{"formula": "Y3Ga5O12", "sg": "Ia-3d", "xc": "vdW-DF-cx", "volume of the conventional unit cell (Z = 8) [Å³]": 1858}